Within r2SCAN meta-GGA, Sr2Cu4AlSi [No. 164] is found to have a plasma energy ħω_p of 4.71 eV, a vF,rms of 7.02 ×10⁵ m/s, a product of resistivity and mean free path of 17.6 ×10⁻¹⁶ Ω m², a minimum plasma frequency of 2.29 eV, a maximum plasma energy ħω_p of 5.53 eV and a ρλ product along the best axis of 13.3 ×10⁻¹⁶ Ω m².

Li3Cu4F12 [No. 204] was studied in r2SCAN meta-GGA, where its plasma energy ħω_p equals 2.01 eV, its vF,rms equals 2.57 ×10⁵ m/s, its product of resistivity and mean free path equals 32.4 ×10⁻¹⁶ Ω m² and its current spin polarisation P equals -100 %.

Within r2SCAN meta-GGA, Ca4Ag2Ga [R-3m] is found to have a plasma energy ħω_p of 2.86 eV, a vF,rms of 3.73 ×10⁵ m/s, a product of resistivity and mean free path of 25.3 ×10⁻¹⁶ Ω m², a minimum plasma frequency of 2.80 eV, a maximum plasma energy ħω_p of 2.98 eV and a ρλ product along the best axis of 22.6 ×10⁻¹⁶ Ω m².

Within r2SCAN meta-GGA, Sc3Zn2Al [No. 123] is found to have a plasma energy ħω_p of 3.60 eV, a vF,rms of 3.53 ×10⁵ m/s, a product of resistivity and mean free path of 15.7 ×10⁻¹⁶ Ω m², a minimum plasma frequency of 3.45 eV, a maximum plasma energy ħω_p of 3.67 eV and a ρλ product along the best axis of 14.5 ×10⁻¹⁶ Ω m².

Within r2SCAN meta-GGA, Ba9In4N [I4/m] is found to have a plasma energy ħω_p of 1.41 eV, a vF,rms of 2.03 ×10⁵ m/s, a product of resistivity and mean free path of 57.0 ×10⁻¹⁶ Ω m², a minimum plasma frequency of 1.39 eV, a maximum plasma energy ħω_p of 1.46 eV and a ρλ product along the best axis of 48.0 ×10⁻¹⁶ Ω m².

C14 Laves phase ScRe2 was studied in r2SCAN meta-GGA, where its plasma energy ħω_p equals 4.08 eV, its vF,rms equals 4.07 ×10⁵ m/s, its product of resistivity and mean free path equals 13.1 ×10⁻¹⁶ Ω m², its minimum plasma frequency equals 3.98 eV, its maximum plasma energy ħω_p equals 4.28 eV and its ρλ product along the best axis equals 11.7 ×10⁻¹⁶ Ω m².

Within r2SCAN meta-GGA, Zr4IrCu [No. 123] is found to have a plasma energy ħω_p of 3.39 eV, a vF,rms of 3.67 ×10⁵ m/s, a product of resistivity and mean free path of 17.1 ×10⁻¹⁶ Ω m², a minimum plasma frequency of 2.45 eV, a maximum plasma energy ħω_p of 3.78 eV and a ρλ product along the best axis of 14.2 ×10⁻¹⁶ Ω m².

Within r2SCAN meta-GGA, Ca5Rh2Ag2 [No. 64] is found to have a plasma energy ħω_p of 2.40 eV, a vF,rms of 3.37 ×10⁵ m/s, a product of resistivity and mean free path of 30.9 ×10⁻¹⁶ Ω m², a minimum plasma frequency of 2.29 eV, a maximum plasma energy ħω_p of 2.54 eV and a ρλ product along the best axis of 28.2 ×10⁻¹⁶ Ω m².

Within r2SCAN meta-GGA, Y2Sc2Ga2O [I4/mmm] is found to have a plasma energy ħω_p of 1.48 eV, a vF,rms of 2.93 ×10⁵ m/s, a product of resistivity and mean free path of 80.5 ×10⁻¹⁶ Ω m², a minimum plasma frequency of 1.25 eV, a maximum plasma energy ħω_p of 1.84 eV and a ρλ product along the best axis of 65.3 ×10⁻¹⁶ Ω m².

Within r2SCAN meta-GGA, VNi9Si2 [P4/mmm] is found to have a plasma energy ħω_p of 2.07 eV, a vF,rms of 2.07 ×10⁵ m/s, a product of resistivity and mean free path of 25.7 ×10⁻¹⁶ Ω m², a minimum plasma frequency of 1.23 eV, a maximum plasma energy ħω_p of 2.38 eV and a ρλ product along the best axis of 19.8 ×10⁻¹⁶ Ω m².

ScPd5Al2 [No. 139] was studied in r2SCAN meta-GGA, where its plasma energy ħω_p equals 4.04 eV, its vF,rms equals 6.44 ×10⁵ m/s, its product of resistivity and mean free path equals 20.8 ×10⁻¹⁶ Ω m², its minimum plasma frequency equals 3.24 eV, its maximum plasma energy ħω_p equals 4.38 eV and its ρλ product along the best axis equals 17.5 ×10⁻¹⁶ Ω m².

Within r2SCAN meta-GGA, ZrZnGa6 [No. 65] is found to have a plasma energy ħω_p of 5.70 eV, a vF,rms of 8.75 ×10⁵ m/s, a product of resistivity and mean free path of 14.2 ×10⁻¹⁶ Ω m², a minimum plasma frequency of 5.36 eV, a maximum plasma energy ħω_p of 6.28 eV and a ρλ product along the best axis of 11.8 ×10⁻¹⁶ Ω m².

Within r2SCAN meta-GGA, Sr3Zn3In2 [No. 63] is found to have a plasma energy ħω_p of 3.05 eV, a vF,rms of 4.27 ×10⁵ m/s, a product of resistivity and mean free path of 24.6 ×10⁻¹⁶ Ω m², a minimum plasma frequency of 2.26 eV, a maximum plasma energy ħω_p of 4.04 eV and a ρλ product along the best axis of 13.5 ×10⁻¹⁶ Ω m².

MgRh4Si6 [I-42m] was studied in r2SCAN meta-GGA, where its plasma energy ħω_p equals 3.18 eV, its vF,rms equals 7.47 ×10⁵ m/s, its product of resistivity and mean free path equals 37.0 ×10⁻¹⁶ Ω m², its minimum plasma frequency equals 1.81 eV, its maximum plasma energy ħω_p equals 3.67 eV and its ρλ product along the best axis equals 27.7 ×10⁻¹⁶ Ω m².

Within r2SCAN meta-GGA, filled beta-manganese Mo3Co2N is found to have a plasma energy ħω_p of 1.70 eV, a vF,rms of 1.42 ×10⁵ m/s, a product of resistivity and mean free path of 27.0 ×10⁻¹⁶ Ω m² and a current spin polarisation P of -10 %.

Within r²SCAN+rVV10, NiGeTe4 [No. 10] is found to have a plasma energy ħω_p of 3.78 eV, a vF,rms of 4.90 ×10⁵ m/s, a product of resistivity and mean free path of 18.1 ×10⁻¹⁶ Ω m², a minimum plasma frequency of 3.63 eV, a maximum plasma energy ħω_p of 3.99 eV and a ρλ product along the best axis of 16.1 ×10⁻¹⁶ Ω m².